First-principles data

## MgTaAu2 (Pmmm)
PBEsol results
wavenumber of the lowest-lying optical phonon at the Brillouin zone centre (negative if imaginary): 76.24 cm^-1
electron-phonon mass enhancement parameter λ: 0.543
electron mean free path at 300 K: 7.392 nm

## NbIr2Fe (Cmcm, No. 63)
MACE-MPA-0 (machine-learned potential) results
wavenumber of the lowest-lying optical phonon at the Brillouin zone centre (negative if imaginary): 71.80 cm^-1

## LiPtH (P4/mmm, No. 123)
PET-OMat-S (machine-learned potential) results
wavenumber of the lowest-lying optical phonon at the Brillouin zone centre (negative if imaginary): -275.9 cm^-1

## alpha-Mg2C3, -2.4% (001) biaxial strain
r2SCAN results
wavenumber of the lowest-lying optical phonon at the Brillouin zone centre (negative if imaginary): 107.5 cm^-1
direction-averaged optical dielectric constant: 5.184
n∞ (orientational average): 2.277

## MoAs2 (C2/m, No. 12), +1.5% strain applied along the [001] axis
r2SCAN results
wavenumber of the lowest-lying optical phonon at the Brillouin zone centre (negative if imaginary): 138.7 cm^-1

## LaPt5Al2 (I4/mmm)
PET-OMat-S (machine-learned potential) results
wavenumber of the lowest-lying optical phonon at the Brillouin zone centre (negative if imaginary): 60.80 cm^-1

## SrLa2TiO6 (R-3, No. 148)
SevenNet-0 (machine-learned potential) results
wavenumber of the lowest-lying optical phonon at the Brillouin zone centre (negative if imaginary): 109.2 cm^-1

## Cd3Hg3Se5Te (P3m1, No. 156)
r2SCAN results
wavenumber of the lowest-lying optical phonon at the Brillouin zone centre (negative if imaginary): 15.29 cm^-1

## YC3O6H3 (R3m, No. 160)
r2SCAN results
wavenumber of the lowest-lying optical phonon at the Brillouin zone centre (negative if imaginary): 140.7 cm^-1
direction-averaged optical dielectric constant: 2.959
n∞ (orientational average): 1.720
birefringence (ne − no): -0.012

## HfV2N (P4/nmm, No. 129), at the lattice parameters of HfTa2N
PBEsol results
wavenumber of the lowest-lying optical phonon at the Brillouin zone centre (negative if imaginary): 65.63 cm^-1

## CdZnGeO4 (Imma, No. 74)
PET-OMat-S (machine-learned potential) results
wavenumber of the lowest-lying optical phonon at the Brillouin zone centre (negative if imaginary): 61.73 cm^-1

## Ti2Pt2NiCuAl2 (P-4m2, No. 115), at p = 2.5 GPa
PET-OMat-S (machine-learned potential) results
wavenumber of the lowest-lying optical phonon at the Brillouin zone centre (negative if imaginary): -32.57 cm^-1

## Ta2TiSi2C5 (P3m1, No. 156)
r2SCAN results
wavenumber of the lowest-lying optical phonon at the Brillouin zone centre (negative if imaginary): 55.87 cm^-1

## MgIn2Se4 (I-4)
PBEsol results
wavenumber of the lowest-lying optical phonon at the Brillouin zone centre (negative if imaginary): 63.48 cm^-1
κl,avg (300 K): 3.347 W/(m·K)
κL perpendicular to c at 300 K: 2.910 W/(m·K)
lattice contribution to the c-axis thermal conductivity at 300 K: 4.221 W/(m·K)
mean phonon thermal conductivity κph at 300 K, excluding phonon-isotope scattering: 3.395 W/(m·K)

## AgBr (P42/mnm)
BLYP results
wavenumber of the lowest-lying optical phonon at the Brillouin zone centre (negative if imaginary): 12.20 cm^-1

## Cs2SrF4 (I4/mmm, No. 139), at p = 2 GPa
PBEsol results
wavenumber of the lowest-lying optical phonon at the Brillouin zone centre (negative if imaginary): 19.05 cm^-1